DFT results

AlV2O4 [I41/amd]; r2SCAN+U; maximal altermagnetic spin-splitting energy 0.32 eV; average AM spin splitting 0.068 eV